Simulation summary

We ran r²SCAN shifted to the HSE06 gap on K2RhF6 (space group #164) and found that its refractive index perpendicular to the c axis at 589 nm is 1.73 and its refractive index for 589 nm light polarised parallel to the c-axis is 1.63.